DFT results

Task: estimate the r²SCAN+rVV10 result for NaCdAs$_{7}$O$_{18}$ [R3m].
Answer: M$_{tot}$ per f.u. 0.00 Bohr magnetons

Q: What does DFT-PBE give for trirutile LiNiFeF$_{6}$ [P4$_{2}$nm]?
A: The total magnetic moment is 3.00 μB per formula unit.

Q: What does r²SCAN+rVV10 give for intermetallic CoFe [Fd$\bar{3}$m]?
A: The total spin moment is 4.56 μB/formula unit.

Task: estimate the vdW-DF-cx result for LaHCl [R$\bar{3}$m].
Answer: total spin moment 0.00 μB/formula unit

Task: estimate the DFT-r2SCAN result for LaCrTeO$_{6}$ [P$\bar{3}$1c] (remark: other calculations of this phase find no net moment).
Answer: total spin moment 3.00 μB per formula unit

Q: What does r²SCAN+U give for calcium copper titanium oxide (CaCu$_{3}$Ti$_{4}$O$_{12}$) [Im$\bar{3}$]?
A: The M$_{tot}$ per f.u. is 0.00 Bohr magnetons.

Q: What does DFT-PBEsol give for CaIr2O6 [P-31m] (remark: other calculations of this phase find no net moment)?
A: The total magnetic moment per formula unit is 1.97 μB.

Task: estimate the HSE06+D3 result for lead fluoride (PbF$_{3}$) [P4$_{2}$/mcm].
Answer: magnetic moment per formula unit 0.00 μB

Task: estimate the DFT-r2SCAN result for intermetallic HfTaFe$_{4}$ [F$\bar{4}$3m].
Answer: net moment per formula unit 7.4 μB

Task: estimate the DFT-r2SCAN result for potassium lanthanum manganese oxide (KLa$_{2}$Mn$_{2}$O$_{7}$) [I4/mmm] (remark: the magnetic order is undecided).
Answer: M$_{tot}$ per f.u. 0.00 Bohr magnetons

Task: estimate the r²SCAN+rVV10 result for Tl$_{2}$AgAsS$_{4}$ [C2/c].
Answer: net magnetic moment 0.00 μB per formula unit

Task: estimate the DFT-r2SCAN result for scandium cobalt germanide (Sc$_{5}$Co$_{2}$Ge) [I4/mcm].
Answer: magnetic moment per formula unit 0.00 μB

Q: What does DFT-r2SCAN give for KCr$_{2}$Si$_{2}$O$_{8}$ [C2/m] (remark: the magnetic order is undecided)?
A: The magnetic moment per formula unit is 5.00 μB.

Task: estimate the DFT-r2SCAN result for BaTi2O5 [C2].
Answer: total magnetic moment 0.00 μB per formula unit

Q: What does DFT-r2SCAN give for zirconium platinum antimonide (Zr$_{3}$Pt$_{3}$Sb$_{4}$) [I$\bar{4}$3d]?
A: The magnetic moment per formula unit is 0.00 μB.

Task: estimate the PBEsol+SOC result for manganese ruthenium phosphide (MnRuP$_{4}$) [P2/m] (remark: another spin order may be lower).
Answer: magnetic moment 1.00 μB/formula unit